Computed values

r²SCAN+rVV10 gives HgMg₃Te₄ (space group R3m, no. 160) a unit cell volume (hexagonal axes, 24 atoms) of 812.4 Å³ and a volume per atom of 33.85 Å³.
DFT (PBEsol) predicts that AsRb₂SbZn₂ (space group P6̄m2, no. 187) has a volume of the unit cell of 182.9 Å³, a number of atoms in the cell of 6 and a volume per atom of 30.48 Å³.
PET-OMat-S (machine-learned potential) gives Al₃As₄Ga₃Sb₂ (space group Cm, no. 8) a unit-cell volume (Z = 2) of 616.6 Å³.
GFN1-xTB (tight binding) predicts that Si₃Sn (space group P4̄m2, no. 115) has a unit cell volume of 96.45 Å³ and a number of formula units Z of 1.
SevenNet-l3i5 (machine-learned potential) gives CoMnO₆Sr₂ (space group P4/mmm, no. 123) a unit-cell volume of 117.4 Å³ and a number of formula units Z of 1.
r²SCAN+rVV10 gives Rb3Tm3NpS8 (space group R-3m) a unit cell volume (hexagonal axes) of 1254 Å³, a number of atoms in the cell of 45 and a volume per atom of 27.87 Å³.
DFT (PBEsol) gives Ni₃P₄PtTi₃ (space group Cm, no. 8) a conventional cell volume (22 atoms) of 326.3 Å³.
DFT (r2SCAN) predicts that Mo₃N₂ (space group C2/m, no. 12) has a conventional cell volume of 223.6 Å³ and a number of formula units Z of 4.
optB88-vdW gives CSn₁₁ (space group P3m1, no. 156) a cell volume (12 atoms) of 397.1 Å³ and a volume per atom of 33.09 Å³.
DFT (r2SCAN) predicts that AgInS₂ (silver indium sulfide) (space group P3m1, no. 156) has a cell volume V of 86.62 Å³ and a number of atoms in the cell of 4.
hybrid DFT (HSE06) predicts that CsLiCdO2 (space group P-1) has a conventional cell volume (Z = 2) of 175.1 Å³.
DFT (r2SCAN) gives KIrS2 (space group R-3m) a unit-cell volume (hexagonal axes) of 239.5 Å³ and a number of formula units Z of 3.